DFT results

## HP3-silicon(IV) sulfide
r2SCAN+rVV10 results
total magnetic moment: 0.00 μB/formula unit

## rhombohedral BFO
optB86b-vdW results
remark: in its own antiferromagnetic order
total magnetic moment per formula unit: 0.00 μB

## CoNi3Al2 [P2/m, monoclinic]
optB88-vdW results
remark: another spin order may be lower
total magnetic moment per formula unit: 1.47 μB

## AuNiO2 [R-3m, rhombohedral]
optB88-vdW results
total magnetic moment: 0.90 μB per formula unit

## Sb2Se2S [Pnma]
r2SCAN+rVV10 results
net moment: 0.00 μB per formula unit

## FeGa2Te4 [P-42m, tetragonal]
WC results
remark: not the ground state
total magnetic moment: 3.93 μB per formula unit

## Zr4CrSi3 [I4/mcm, tetragonal]
DFT (r2SCAN) results
magnetic moment: 0.00 μB/formula unit

## Mg6CoSn2 [P-62m, hexagonal]
DFT (r2SCAN) results
total spin moment: 0.00 μB/formula unit

## LuFeF6 [R-3, rhombohedral]
r2SCAN+U results
net magnetic moment per formula unit: 0.00 μB

## LuGeO3 [P41212]
DFT (r2SCAN) results
magnetic moment per formula unit: 0.00 μB

## Rb4Sr3Bi(CO3)4SF3 [Pmm2, orthorhombic]
rev-vdW-DF2 results
total spin moment: 0.00 μB per formula unit

## SrCaFePbO6 [F-43m, cubic]
LDA (VWN) results
remark: another spin order may be lower
net moment: 3.43 μB per formula unit

## ZrGa2 [Imma, orthorhombic]
DFT (r2SCAN) results
net magnetic moment per formula unit: 0.00 μB

## Ca3Sn [Pm-3m, cubic]
DFT (r2SCAN) results
total spin moment: 0.00 μB/formula unit

## lead zinc tungstate [Cm, monoclinic]
r2SCAN+rVV10 results
magnetic moment per formula unit: 0.00 μB

## Mn9InGa2 [P-62m, hexagonal]
DFT (PBEsol) results
remark: doubtful; another spin order may be lower
total spin moment per formula unit: 4.11 μB